Simulation summary

At the vdW-DF3-opt2 level, Cs$_{2}$RbAgF$_{4}$ (Immm, No. 71) (remark: doubtful: the cell and its end members may not have kept one structure) shows an alloy formation enthalpy from the Immm parent compounds Cs$_{3}$AgF$_{4}$ and Rb$_{3}$AgF$_{4}$ of 16.65 meV/atom.